First-principles data

According to PET-OMat, harmonic, on a structure that the potential relaxed and DFT didn't, PaUO4Cl2 (No. 8) has a lowest zone-center optical phonon frequency (MLIP, imaginary shown as negative) of 38 cm^-1, a highest Γ-point phonon frequency without LO-TO splitting (machine-learning potential) of 568 cm^-1, a lowest phonon frequency at cell-doubling wavevectors from a machine-learning potential (negative if imaginary) of 4 cm^-1, a largest imaginary phonon frequency from a machine-learning potential (given as negative, 0 if none) of 0 cm^-1, a highest phonon wavenumber calculated with a machine-learning force field of 785 cm^-1 and an average phonon frequency from a machine-learning interatomic potential of 235 cm^-1.

At the a learned potential, harmonic, on a structure that the potential relaxed and DFT didn't level, Hf3Ni3Sb4 (No. 220) (element: Sb) shows a lowest zone-center optical phonon frequency (MLIP, imaginary shown as negative) of 77 cm^-1, a highest Γ-point phonon frequency without LO-TO splitting (machine-learning potential) of 294 cm^-1, a lowest phonon frequency at cell-doubling wavevectors from a machine-learning potential (negative if imaginary) of 59 cm^-1, a largest imaginary phonon frequency from a machine-learning potential (given as negative, 0 if none) of 0 cm^-1, a highest phonon wavenumber calculated with a machine-learning force field of 294 cm^-1 and an average phonon frequency from a machine-learning interatomic potential of 156 cm^-1.

At the PET-MAD, harmonic (on a structure that the potential relaxed and DFT didn't) level, CuAl2Cl7 (C2) shows a lowest zone-center optical phonon frequency (MLIP, imaginary shown as negative) of 51 cm^-1, a highest Γ-point phonon frequency without LO-TO splitting (machine-learning potential) of 555 cm^-1, a lowest phonon frequency at cell-doubling wavevectors from a machine-learning potential (negative if imaginary) of 24 cm^-1, a largest imaginary phonon frequency from a machine-learning potential (given as negative, 0 if none) of 0 cm^-1, a highest phonon wavenumber calculated with a machine-learning force field of 574 cm^-1 and an average phonon frequency from a machine-learning interatomic potential of 203 cm^-1.

According to a learned potential, harmonic, on a structure that the potential relaxed and DFT didn't, NaLiBeF4 (No. 62) (element: Li) has a lowest zone-center optical phonon frequency (MLIP, imaginary shown as negative) of -129 cm^-1, a highest Γ-point phonon frequency without LO-TO splitting (machine-learning potential) of 941 cm^-1, a lowest phonon frequency at cell-doubling wavevectors from a machine-learning potential (negative if imaginary) of -135 cm^-1, a largest imaginary phonon frequency from a machine-learning potential (given as negative, 0 if none) of -135 cm^-1 and a highest phonon wavenumber calculated with a machine-learning force field of 949 cm^-1.

According to a learned potential, harmonic, on a structure that the potential relaxed and DFT didn't, KNb(AsO4)2 (No. 12) has a lowest zone-center optical phonon frequency (MLIP, imaginary shown as negative) of 63 cm^-1, a highest Γ-point phonon frequency without LO-TO splitting (machine-learning potential) of 1023 cm^-1, a lowest phonon frequency at cell-doubling wavevectors from a machine-learning potential (negative if imaginary) of -47 cm^-1, a largest imaginary phonon frequency from a machine-learning potential (given as negative, 0 if none) of -47 cm^-1 and a highest phonon wavenumber calculated with a machine-learning force field of 1023 cm^-1.

At the a learned potential, harmonic, on a structure that the potential relaxed and DFT didn't level, LiCa3SbO6 (No. 167) (element: Sb) shows a lowest zone-center optical phonon frequency (MLIP, imaginary shown as negative) of 122 cm^-1, a highest Γ-point phonon frequency without LO-TO splitting (machine-learning potential) of 733 cm^-1, a lowest phonon frequency at cell-doubling wavevectors from a machine-learning potential (negative if imaginary) of 43 cm^-1, a largest imaginary phonon frequency from a machine-learning potential (given as negative, 0 if none) of 0 cm^-1, a highest phonon wavenumber calculated with a machine-learning force field of 761 cm^-1 and an average phonon frequency from a machine-learning interatomic potential of 335 cm^-1.

At the PET-MAD, harmonic (on a structure that the potential relaxed and DFT didn't) level, K4Pt3Sb2 (No. 164) shows a lowest zone-center optical phonon frequency (MLIP, imaginary shown as negative) of 56 cm^-1, a highest Γ-point phonon frequency without LO-TO splitting (machine-learning potential) of 185 cm^-1, a lowest phonon frequency at cell-doubling wavevectors from a machine-learning potential (negative if imaginary) of 17 cm^-1, a largest imaginary phonon frequency from a machine-learning potential (given as negative, 0 if none) of 0 cm^-1, a highest phonon wavenumber calculated with a machine-learning force field of 189 cm^-1 and an average phonon frequency from a machine-learning interatomic potential of 108 cm^-1.

According to a learned potential, harmonic, on a structure that the potential relaxed and DFT didn't, BiI2ClO6 (No. 147) has a lowest zone-center optical phonon frequency (MLIP, imaginary shown as negative) of -77 cm^-1, a highest Γ-point phonon frequency without LO-TO splitting (machine-learning potential) of 839 cm^-1, a lowest phonon frequency at cell-doubling wavevectors from a machine-learning potential (negative if imaginary) of -56 cm^-1, a largest imaginary phonon frequency from a machine-learning potential (given as negative, 0 if none) of -77 cm^-1 and a highest phonon wavenumber calculated with a machine-learning force field of 848 cm^-1.

At the a learned potential, harmonic, on a structure that the potential relaxed and DFT didn't level, ScTc (No. 221) shows a lowest zone-center optical phonon frequency (MLIP, imaginary shown as negative) of 243 cm^-1, a highest Γ-point phonon frequency without LO-TO splitting (machine-learning potential) of 243 cm^-1, a lowest phonon frequency at cell-doubling wavevectors from a machine-learning potential (negative if imaginary) of 27 cm^-1, a largest imaginary phonon frequency from a machine-learning potential (given as negative, 0 if none) of 0 cm^-1, a highest phonon wavenumber calculated with a machine-learning force field of 263 cm^-1 and an average phonon frequency from a machine-learning interatomic potential of 153 cm^-1.

At the PET-MAD, harmonic (on a structure that the potential relaxed and DFT didn't) level, LiSr(CO3)F (No. 174) shows a lowest zone-center optical phonon frequency (MLIP, imaginary shown as negative) of 121 cm^-1, a highest Γ-point phonon frequency without LO-TO splitting (machine-learning potential) of 1437 cm^-1, a lowest phonon frequency at cell-doubling wavevectors from a machine-learning potential (negative if imaginary) of -51 cm^-1, a largest imaginary phonon frequency from a machine-learning potential (given as negative, 0 if none) of -51 cm^-1 and a highest phonon wavenumber calculated with a machine-learning force field of 1542 cm^-1.

According to a learned potential, harmonic, on a structure that the potential relaxed and DFT didn't, Hf6Be23 (No. 225) has a lowest zone-center optical phonon frequency (MLIP, imaginary shown as negative) of 57 cm^-1, a highest Γ-point phonon frequency without LO-TO splitting (machine-learning potential) of 633 cm^-1, a lowest phonon frequency at cell-doubling wavevectors from a machine-learning potential (negative if imaginary) of 35 cm^-1, a largest imaginary phonon frequency from a machine-learning potential (given as negative, 0 if none) of 0 cm^-1, a highest phonon wavenumber calculated with a machine-learning force field of 640 cm^-1 and an average phonon frequency from a machine-learning interatomic potential of 403 cm^-1.

According to a learned potential, harmonic, on a structure that the potential relaxed and DFT didn't, NaGaS2 (No. 15) has a lowest zone-center optical phonon frequency (MLIP, imaginary shown as negative) of -48 cm^-1, a highest Γ-point phonon frequency without LO-TO splitting (machine-learning potential) of 414 cm^-1, a lowest phonon frequency at cell-doubling wavevectors from a machine-learning potential (negative if imaginary) of -48 cm^-1, a largest imaginary phonon frequency from a machine-learning potential (given as negative, 0 if none) of -48 cm^-1 and a highest phonon wavenumber calculated with a machine-learning force field of 423 cm^-1.